rhombohedral AlYCO (R-3m) by PBEsol => unit cell volume (hexagonal axes, Z = 6) 316.3 Å³
Ca2Ta2O7 (C2) by revPBE+D3 => unit cell volume 3995 Å³, number of atoms in the cell 308
monoclinic BiMgPd4Mn2 (C2/m) by r2SCAN => unit cell volume (Z = 2) 266.2 Å³
CuP2 (P21/c) by RPBE => unit cell volume (12 atoms) 201.4 Å³, volume per atom 16.78 Å³
tetragonal Hg3Mg2Te4Se (I-4m2) by PET-OMAD-S+D3(BJ) (machine-learned potential) => unit cell volume 626.3 Å³, number of formula units Z 2
Sc3AgGa5 (P-62m) by HSE06 => unit cell volume 161.7 Å³, number of formula units Z 1, volume per atom 17.96 Å³
tetragonal In2RaTe4 (I422) by r2SCAN+rVV10 => unit cell volume 544.5 Å³, number of formula units Z 2, volume per atom 38.89 Å³
Ta3NbW2C3 (P3m1) by r2SCAN+rVV10 => unit cell volume 120.2 Å³, number of atoms in the cell 9